Calculations on Mg2RuGa3 (R-3m) with SevenNet-0 (machine-learned potential) yield a volume of the unit cell (hexagonal axes, 18 atoms) of 302.8 Å³.